Simulation summary

LaP5 (P21/m) (at 300 K) was studied in r²SCAN, where its lattice thermal conductivity along the a axis equals 2.8 W m-1 K-1, its lattice thermal conductivity along the b axis equals 3.4 W m-1 K-1 and its lattice part of the thermal conductivity along c equals 1.7 W m-1 K-1. La3Pt2Rh7 (No. 166) was studied in r²SCAN, where its density of electronic states at εF equals 0.70 per eV per atom. Ba(PF6)Cl (R3m) was studied in r²SCAN, where its n(Ba 5p) per atom summed over filled states equals 6.0, its occupied Ba 5p band centre relative to the VBM equals -10.42 eV, its n(P 3p) per atom summed over filled states equals 0.8, its occupied P 3p band centre relative to the VBM equals -7.42 eV, its n(Cl 3p) per atom summed over filled states equals 5.8 and its occupied Cl 3p band centre relative to the VBM equals -0.40 eV. AgCuGaInTe4 (No. 82) was studied in HSE06 with spin–orbit coupling, where its undoped thermopower S at 600 K with relaxation time inversely proportional to the DOS equals -756 μV/K and its undoped thermopower S at 900 K with relaxation time inversely proportional to the DOS equals -503 μV/K. Within r²SCAN, MnN3Np2 (No. 71) is found to have a N_3d(EF) of Mn in states/(eV·Mn atom) of 0.19, a N_6d(EF) of Np in states/(eV·Np atom) of 0.11, a N_5f(EF) of Np in states/(eV·Np atom) of 0.62 and a N_2p(EF) of N in states/(eV·N atom) of 0.028. Mg2Sc (No. 141) was studied in r²SCAN, where its magnetic moment per atom equals 0.00 μB/atom. NdTa2Zr3 (No. 63) was studied in r²SCAN, where its volume per atom equals 23.1 Å³/atom. O6PtSr2Te (No. 12) was studied in r²SCAN, where its hull distance equals 21 meV/atom, its cohesive energy per atom equals 4.82 eV per atom, its crystal density equals 7.10 g/cc and its formation energy per atom including spin-orbit coupling equals -1.957 eV per atom. Within HSE, In3Pd2PtZr3 (No. 189) is found to have an electronic density of states near the Fermi level (within about 0.2 eV) of 0.275 states/eV per atom. Within SOGGA, an oxygen dopant on a sulfur site in rock salt SSc (1-in-16 replacement) is found to have a substitutional energy of -1.02 eV. Within HSE, Bi2MnO6Pd (No. 146) is found to have a max. abs. magnetic moment per Mn atom (within atomic spheres) of 3.93 μ_B. Within HSE, AlAu2Zn (No. 8) is found to have a theoretical VBM–CBM gap of 0.00 eV. Within r²SCAN, YMg3Pd2 (P6/mmm) is found to have an average Bader volume of Y of 20.2 Å^3, an average Bader volume of Mg of 8.2 Å^3 and an average Bader volume of Pd of 37.4 Å^3. Within HSE06 with spin-orbit coupling where it matters, averaged at 300 K, over all directions, Cd2O3Zn (No. 44) is found to have a direction-averaged hole mass from HSE06 of 1.66 m0. Ti5RhPt4 (P4/mmm) was studied in r²SCAN, where its magnetic moment per atom equals 0.00 μB/atom. Within r²SCAN, Ba6FGe2 (No. 14) is found to have a volume per atom of 39.3 Å³/atom.